First-principles data

Formula & Symmetry & Method & Remark & Result \\
\hline
tetragonal Ba$_2$Ca$_2$BiSbO & #107 & HSE06 + SOC & - & undoped conductivity over relaxation time (a, 300 K) 0.00091 ×10¹⁸ per Ω m s; undoped conductivity over relaxation time (a, 600 K) 0.11 ×10¹⁸ per Ω m s; undoped conductivity over relaxation time (a, 900 K) 0.64 ×10¹⁸ per Ω m s; undoped conductivity over relaxation time (c, 300 K) 6.3e-05 ×10¹⁸ per Ω m s; undoped conductivity over relaxation time (c, 600 K) 0.0073 ×10¹⁸ per Ω m s; undoped conductivity over relaxation time (c, 900 K) 0.041 ×10¹⁸ per Ω m s \\
orthorhombic Sr$_2$MgBiSb & #36 & r²SCAN + SOC & The undoped crystal's own electrons and holes change the coefficient by 10 μV/K or more up to 10¹⁸ per cm³ at 900 K, and the second set's often at heavier doping and lower temperature too. Those values hang on the gap, and on giving electrons and holes the same relaxation time. r2SCAN usually makes a gap too narrow. HSE06 gives these bands a gap of 0.88 eV & undoped conductivity over relaxation time (a, 600 K) 0.0048 ×10¹⁸ per Ω m s; undoped conductivity over relaxation time (a, 900 K) 0.10 ×10¹⁸ per Ω m s; undoped conductivity over relaxation time (b, 600 K) 0.0010 ×10¹⁸ per Ω m s; undoped conductivity over relaxation time (b, 900 K) 0.023 ×10¹⁸ per Ω m s; undoped conductivity over relaxation time (c, 600 K) 0.0015 ×10¹⁸ per Ω m s; undoped conductivity over relaxation time (c, 900 K) 0.034 ×10¹⁸ per Ω m s \\
hexagonal YMgAl & #189 & r²SCAN + SOC & The undoped crystal's own electrons and holes change the coefficient by 10 μV/K or more up to 10²¹ per cm³ at 300 K, up to 10²¹ at 600 K and up to 10²¹ at 900 K, and the second set's often at heavier doping and lower temperature too. Those values, of which some even have their sign reversed, hang on the overlap, and on giving electrons and holes the same relaxation time. r2SCAN can close a real gap. HSE06 gives these bands no gap & undoped conductivity over relaxation time (a, 300 K) 42 ×10¹⁸ per Ω m s; undoped conductivity over relaxation time (a, 600 K) 46 ×10¹⁸ per Ω m s; undoped conductivity over relaxation time (a, 900 K) 54 ×10¹⁸ per Ω m s; undoped conductivity over relaxation time (c, 300 K) 110 ×10¹⁸ per Ω m s; undoped conductivity over relaxation time (c, 600 K) 110 ×10¹⁸ per Ω m s; undoped conductivity over relaxation time (c, 900 K) 110 ×10¹⁸ per Ω m s \\
Sr2SnTe3 & Immm & r²SCAN + SOC & The undoped crystal's own electrons and holes change the coefficient by 10 μV/K or more up to 10¹⁸ per cm³ at 900 K, and the second set's often at heavier doping and lower temperature too. Those values hang on the gap, and on giving electrons and holes the same relaxation time. r2SCAN usually makes a gap too narrow. HSE06 gives these bands a gap of 1.56 eV & undoped conductivity over relaxation time (a, 900 K) 0.00093 ×10¹⁸ per Ω m s; undoped conductivity over relaxation time (b, 900 K) 0.036 ×10¹⁸ per Ω m s; undoped conductivity over relaxation time (c, 900 K) 0.00038 ×10¹⁸ per Ω m s \\
rhombohedral AgBi$_2$RhO$_6$ & #146 & r²SCAN + SOC & The undoped crystal's own electrons and holes change the coefficient by 10 μV/K or more up to 10¹⁹ per cm³ at 300 K, up to 10²⁰ at 600 K and up to 10²¹ at 900 K, and the second set's often at heavier doping and lower temperature too. Those values, of which some even have their sign reversed, hang on the gap, and on giving electrons and holes the same relaxation time. r2SCAN usually makes a gap too narrow. HSE06 gives these bands a gap of 0.86 eV & undoped conductivity over relaxation time (a, 300 K) 0.073 ×10¹⁸ per Ω m s; undoped conductivity over relaxation time (a, 600 K) 1.8 ×10¹⁸ per Ω m s; undoped conductivity over relaxation time (a, 900 K) 6.2 ×10¹⁸ per Ω m s; undoped conductivity over relaxation time (c, 300 K) 0.047 ×10¹⁸ per Ω m s; undoped conductivity over relaxation time (c, 600 K) 1.2 ×10¹⁸ per Ω m s; undoped conductivity over relaxation time (c, 900 K) 4.1 ×10¹⁸ per Ω m s \\
hexagonal BaTl$_2$ & #194 & HSE06 + SOC & - & undoped conductivity over relaxation time (a, 300 K) 43 ×10¹⁸ per Ω m s; undoped conductivity over relaxation time (a, 600 K) 50 ×10¹⁸ per Ω m s; undoped conductivity over relaxation time (a, 900 K) 58 ×10¹⁸ per Ω m s; undoped conductivity over relaxation time (c, 300 K) 25 ×10¹⁸ per Ω m s; undoped conductivity over relaxation time (c, 600 K) 33 ×10¹⁸ per Ω m s; undoped conductivity over relaxation time (c, 900 K) 41 ×10¹⁸ per Ω m s \\
monoclinic Ba$_2$SrGa$_2$As$_4$ & #12 & HSE06 + SOC & - & undoped conductivity over relaxation time (best conducting, 300 K) 0.0011 ×10¹⁸ per Ω m s; undoped conductivity over relaxation time (best conducting, 600 K) 0.23 ×10¹⁸ per Ω m s; undoped conductivity over relaxation time (best conducting, 900 K) 1.8 ×10¹⁸ per Ω m s; undoped conductivity over relaxation time (second, 300 K) 0.00052 ×10¹⁸ per Ω m s; undoped conductivity over relaxation time (second, 600 K) 0.096 ×10¹⁸ per Ω m s; undoped conductivity over relaxation time (second, 900 K) 0.63 ×10¹⁸ per Ω m s \\
trigonal In$_2$Se$_3$ (indium sesquiselenide) & #164 & HSE06 + SOC & - & undoped conductivity over relaxation time (600 K) 0.065 ×10¹⁸ per Ω m s; undoped conductivity over relaxation time (900 K) 0.76 ×10¹⁸ per Ω m s \\